Computed values

When α-Ce (Fm-3m) is calculated with r2SCAN, the density of states at the Fermi energy is 1.59 per eV per atom. When tetragonal Ba3Sc2O5Se (P4/mmm) (600 K) is calculated with r2SCAN, the phonon thermal conductivity is 1.9 W m-1 K-1, the lattice contribution to thermal conductivity in the isotopically pure limit is 1.9 W m-1 K-1, the lattice thermal conductivity including grain-boundary scattering (100 nm grains) is 1.7 W m-1 K-1, the lattice component of thermal diffusivity is 0.88 mm²/s, the isochoric heat capacity per unit volume is 2.18 MJ/(m³ K) and the heat-capacity-weighted anharmonic linewidth-to-frequency ratio in percent is 5.4. When monoclinic Y4US7 (Cm) is calculated with r2SCAN, the nearest-neighbour Y–S distance is 2.68 angstrom and the nearest-neighbour U–S distance is 2.74 angstrom. We ran Boltzmann equation in PET-MAD, on a structure that the potential relaxed and DFT didn't on orthorhombic CdGa4ON4 (Imm2) (temperature: 300) and found that its off-diagonal fraction κ_OD/κ_L at room temperature (phonon Boltzmann transport, MLFF) is 0.61 %, its Γ_4ph/Γ_total of heat-carrying modes (300 K, BTE, ML potential) is 4.8 %, its phonon MFP at 50% of cumulative κ_L at room temperature from the Boltzmann transport equation with an MLIP is 134.8 nm, its κ_lat (a axis, 300 K, MLIP-BTE) is 49.63 W m-1 K-1, its κ_lat along the b axis at room temperature from the phonon Boltzmann equation with a machine-learned potential is 28.76 W m-1 K-1 and its lattice thermal conductivity along [001] at room temperature obtained by solving the BTE with MLIP force constants is 36.50 W m-1 K-1. We ran r2SCAN on hexagonal YRh2Cu3 (P6/mmm) and found that its average atomic basin volume of yttrium from Bader analysis is 14.8 Å3, its average atomic basin volume of rhodium from Bader analysis is 17.8 Å3 and its average atomic basin volume of copper from Bader analysis is 13.9 Å3. When Nb2NiCu (P4/mmm) is calculated with r2SCAN, the mean Bader charge on niobium atoms is 0.71 e, the mean Bader charge on nickel atoms is -0.76 e and the mean Bader charge on copper atoms is -0.66 e. When ZrSi2-type HfSi2 (600 K) is calculated with r2SCAN, the median heat-carrier MFP is 32 nm, the κ-weighted median phonon speed is 3.1 km/s and the median τ of heat-carrying phonons is 10 ps. We ran r2SCAN on Ta5VPd2 (P-4m2) and found that its total magnetic moment per atom is 0.1 μB/atom.